VTi₂Sb (P4₂/mmc, no. 131); r2SCAN; V-site μ_spin magnitude (incl. SOC): 1.79 μ_B
Cr₄PbS₈ (C2/m, no. 12); r2SCAN; Cr-site μ_spin magnitude (incl. SOC): 2.58 μ_B; S-site μ_spin magnitude (incl. SOC): 0.16 μ_B; net spin moment μ_S from a spin-orbit calculation: 10.00 μB per formula unit
PuBaNa₂Cl₈ (P2/m, no. 10); r2SCAN+U; Pu-site μ_spin magnitude (incl. SOC): 3.68 μ_B; net spin moment μ_S from a spin-orbit calculation: 3.84 μB per formula unit
CrBa₂Te₃ (Pnma, no. 62); r2SCAN+rVV10; Cr-site μ_spin magnitude (incl. SOC): 3.66 μ_B; net spin moment μ_S from a spin-orbit calculation: 4.02 μB per formula unit
AuFe₄Nb (F-43m, no. 216); r2SCAN; Nb-site μ_spin magnitude (incl. SOC): 1.09 μ_B; Fe-site μ_spin magnitude (incl. SOC): 2.61 μ_B; net spin moment μ_S from a spin-orbit calculation: 8.59 μB per formula unit
PtRh₃Mn₄ (R-3m, no. 166); r2SCAN; Mn-site μ_spin magnitude (incl. SOC): 3.94 μ_B
RbNpO₅C (Pmn2₁, no. 31); r2SCAN; Np-site μ_spin magnitude (incl. SOC): 1.50 μ_B; net spin moment μ_S from a spin-orbit calculation: 1.93 μB per formula unit
AuMnCl₄ (C2/c, no. 15); r2SCAN+U+rVV10; Mn-site μ_spin magnitude (incl. SOC): 3.89 μ_B
NpInLiCl₆ (P-31c, no. 163); r2SCAN+rVV10; Np-site μ_spin magnitude (incl. SOC): 2.73 μ_B; net spin moment μ_S from a spin-orbit calculation: 2.87 μB per formula unit
Ni5Rh6Pt (Cmmm); r2SCAN; Ni-site μ_spin magnitude (incl. SOC): 0.95 μ_B; Rh-site μ_spin magnitude (incl. SOC): 0.77 μ_B; Pt-site μ_spin magnitude (incl. SOC): 0.29 μ_B; net spin moment μ_S from a spin-orbit calculation: 9.16 μB per formula unit
RuRa₂F₈ (C2/m, no. 12); r2SCAN; Ru-site μ_spin magnitude (incl. SOC): 1.14 μ_B
V₂TaO₆ (P4₂/mnm, no. 136); r2SCAN; V-site μ_spin magnitude (incl. SOC): 1.20 μ_B; net spin moment μ_S from a spin-orbit calculation: 3.00 μB per formula unit
Co3InSn5 (C2/m); r2SCAN; Co-site μ_spin magnitude (incl. SOC): 0.85 μ_B; net spin moment μ_S from a spin-orbit calculation: 2.04 μB per formula unit
W₄Zn₃CuO₁₆ (P2, no. 3); r2SCAN+U; Cu-site μ_spin magnitude (incl. SOC): 0.76 μ_B; net spin moment μ_S from a spin-orbit calculation: 1.00 μB per formula unit
AlRuU (P-62m, no. 189); r2SCAN; U-site μ_spin magnitude (incl. SOC): 1.71 μ_B; net spin moment μ_S from a spin-orbit calculation: 1.94 μB per formula unit
NpAu₂Cs₂Te₄ (C2/m, no. 12); r2SCAN+rVV10; Np-site μ_spin magnitude (incl. SOC): 3.37 μ_B; net spin moment μ_S from a spin-orbit calculation: 3.13 μB per formula unit
Fe₄NbTa (F-43m, no. 216); r2SCAN; Ta-site μ_spin magnitude (incl. SOC): 0.27 μ_B; Nb-site μ_spin magnitude (incl. SOC): 0.20 μ_B; Fe-site μ_spin magnitude (incl. SOC): 2.43 μ_B; net spin moment μ_S from a spin-orbit calculation: 8.58 μB per formula unit
Cu₂OI (I-42d, no. 122); r2SCAN; Cu-site μ_spin magnitude (incl. SOC): 0.32 μ_B; O-site μ_spin magnitude (incl. SOC): 0.17 μ_B; net spin moment μ_S from a spin-orbit calculation: 0.97 μB per formula unit
PaPb₃Na₂Se₆ (C2/m, no. 12); r2SCAN+rVV10; Pa-site μ_spin magnitude (incl. SOC): 0.91 μ_B; net spin moment μ_S from a spin-orbit calculation: 0.94 μB per formula unit
NpAc₅N₆ (C2/m, no. 12); r2SCAN; Np-site μ_spin magnitude (incl. SOC): 2.08 μ_B; net spin moment μ_S from a spin-orbit calculation: 2.85 μB per formula unit